Simulation summary

Within HSE06 with spin–orbit coupling, hole transport in SnSiO3 in R-3, no. 148 is found to have a maximum power factor divided by relaxation time at 300 K of 2.7 ×10¹⁰ W/(m K² s), a maximum power factor divided by relaxation time at 600 K of 7.4 ×10¹⁰ W/(m K² s) and a maximum power factor divided by relaxation time at 900 K of 13 ×10¹⁰ W/(m K² s).
Ni2In-type MnFeGe in P63/mmc was studied in r²SCAN, where its principal component of the electric field gradient at the manganese site equals 2.23 ×10²¹ V/m², its Mn quadrupolar asymmetry parameter η_Q equals 0.00, its magnitude of the Mn quadrupole coupling constant equals 17.8 MHz, its highest NQR transition frequency for Mn equals 5.34 MHz, its principal component of the electric field gradient at the iron site equals -3.96 ×10²¹ V/m² and its Fe quadrupolar asymmetry parameter η_Q equals 0.00.
Within WC, Pt7Cu intermetallic in Fm-3m, no. 225 (under 2.5 GPa pressure) is found to have a density of states within about 0.2 eV of the Fermi energy of 1.196 states/eV per atom.
Ag2Hg intermetallic in Immm, no. 71 was studied in r2SCAN+rVV10, where its plasma frequency ω_p along a equals 9.19 eV, its plasma frequency ω_p along b equals 8.60 eV, its c-axis plasma energy ħω_p equals 8.80 eV and its maximum directional plasma frequency ω_p,max equals 9.19 eV.
Within r2SCAN with HSE06 band edges, O_N in Sr7GeN6 in Pbcn, no. 60 (on the 8d position, fractional coordinates 0.17, 0.09, 1.0) (remark: further charges may be stable) is found to have a transition level ε(0/+1) measured from the VBM of 2.14 eV and a transition level ε(0/+1) measured down from the CBM of 0.01 eV.
LiPt2CdGa2 intermetallic in P-3m1, no. 164 was studied in r²SCAN, where its unscreened Drude ħω_p equals 7.47 eV, its smallest principal value of unscreened ħω_p equals 6.70 eV, its lowest-energy plasmon equals 13.36 eV, its localised surface plasmon Q factor (−ε_1/ε_2) for 633 nm light equals 1.3, its α_s (opaque sample) equals 24 % and its visible light transmission (VLT) through a 10 nm film equals 32 %.
Within HSE06 with spin–orbit coupling, electrons in WSe2 in P-6m2 is found to have a Seebeck coefficient S at T = 300 K and doping concentration 1e+18 cm⁻³ of -536 μV/K, a Seebeck coefficient S at T = 300 K and doping concentration 1e+19 cm⁻³ of -341 μV/K, a Seebeck coefficient S at T = 300 K and doping concentration 1e+20 cm⁻³ of -169 μV/K and a Seebeck coefficient S at T = 300 K and doping concentration 1e+21 cm⁻³ of -64 μV/K.
Within r²SCAN, SrPdAgGa2 intermetallic in P4/nmm, no. 129 is found to have a G-modulus of 18.6 GPa, a modulus of elasticity of 51.1 GPa, a ν of 0.37, a ρ_calc of 6.99 g/cm³, a B of 66.3 GPa and a universal anisotropy factor A_U of 1.4.
strontium zinc germanide (Sr2Zn2Ge) in C2/m, no. 12 was studied in r²SCAN, where its principal component of the electric field gradient at the germanium site equals 3.16 ×10²¹ V/m², its Ge quadrupolar asymmetry parameter η_Q equals 0.29, its magnitude of the Ge quadrupole coupling constant equals 15.0 MHz and its highest NQR transition frequency for Ge equals 2.48 MHz.
PtAl2SnO6 in R3 was studied in HSE06, where its calculated E_gap equals 0.00 eV.
Within AM05, BeCd5Se2Te4 in P3m1 (remark: doubtful: the gap is so narrow that the bands may be inverted) is found to have a conduction-band effective mass of 0.07 m₀.
Within r²SCAN, the (101) face of strontium copper oxide (SrCu2O2) in I41/amd, no. 141 (terminated by a half layer of Cu, with SrO beneath) is found to have a calculated E_gap at the surface of 1.22 eV.